Simulation summary

| compound | space group | system | method | me* [m_e] |
|---|---|---|---|---|
| orthorhombic GeSeS | Pmmn | 4 + 4 superlattice | r²SCAN+D3(BJ) | 0.20 |
| SrAl2SnS6 | C2/c | - | r²SCAN+rVV10 | 0.36 |
| rhombohedral NaLa2FeO6 | R-3 | - | PBEsol | 1.39 |
| MgSn3O4 | P4mm | - | r²SCAN+rVV10 | 0.44 |
| rhombohedral La2PbI2 | R-3m | - | LDA | 0.35 |
| Na4ReO5 | P-1 | - | r2SCAN | 8.10 |
| tetragonal Mg30ZnCrO32 | P4/mmm | - | r²SCAN+U | 3.80 |
| rhombohedral Tb7RhBr12 | R-3 | - | r²SCAN+rVV10 | 3.00 |
| trigonal Cs2MgMnH6 | P-3m1 | - | r2SCAN | 1.70 |
| triclinic Cs2Ru(NO)(C2O4)Cl3 | P-1 | - | r2SCAN | 11.00 |
| luzonite Ga3AlAs4 | P-43m | - | r2SCAN | 0.09 |
| alpha-BaCr2O7 | - | - | r2SCAN | 9.70 |
| monoclinic Y3ScAl4O12 | Pm | - | r²SCAN+D3(BJ)-ATM | 4.79 |
| triclinic Li7SbO6 | P1 | - | r2SCAN | 0.69 |
| monoclinic CaPdGeO5 | C2/c | - | r2SCAN | 0.99 |
| YBiO2S | P21/m | - | r2SCAN | 0.77 |